Calculated properties

## monoclinic Ca<sub>2</sub>Al<sub>2</sub>B<sub>4</sub>O<sub>11</sub> [C2/c, monoclinic]
DFT-r2SCAN results
density: 3.28 g/cm³
decomposition energy ΔE<sub>d</sub> (compound minus competing phases): 73 meV atom⁻¹
atomization energy per atom: 6.51 eV/atom